Compound, Symmetry, Case, Functional, Result
TaCo2Ga, Fm-3m, -2.4% biaxial strain in the (001) plane, HSE06, frequency of the lowest Γ-point optical mode (negative values denote imaginary frequencies) 171.0 cm-1
TaLi3O4, P2/c, p-type carriers, HSE06 + SOC, Seebeck coefficient S at T = 900 K and doping concentration 1e+18 cm⁻³ 868 μV K⁻¹; Seebeck coefficient S at T = 900 K and doping concentration 1e+19 cm⁻³ 669 μV K⁻¹; Seebeck coefficient S at T = 900 K and doping concentration 1e+20 cm⁻³ 471 μV K⁻¹; Seebeck coefficient S at T = 900 K and doping concentration 1e+21 cm⁻³ 276 μV K⁻¹
NaK3Cs4Cl8, R-3m, -, r²SCAN+rVV10, E_above_hull 49 meV/atom; E_coh per atom 3.34 eV/atom; theoretical density 2.90 g/cm3
Y4PAsBiSb, P2/m, -, HSE06, frequency of the lowest Γ-point optical mode (negative values denote imaginary frequencies) 71.71 cm-1